Computed values

[PBEsol+DMFT] tetragonal FeRu2Ti3 (P4/mmm), at a pressure of 12 GPa: highest long-lived on-site d-electron moment in the paramagnetic (PM) phase = 0.167 μB, instantaneous d-shell moment (maximum over sites) = 1.657 μB, mass enhancement m*/m = 1.194
[PBEsol+DMFT] rhombohedral CoCuS2 (R-3m): highest long-lived on-site d-electron moment in the paramagnetic (PM) phase = 0.053 μB, instantaneous d-shell moment (maximum over sites) = 1.263 μB